Calculated properties

CsPdC2N2Br (I4/mmm, #139)
functional: SevenNet-0 (machine-learned potential)
unit cell volume (28 atoms): 727.2 Å³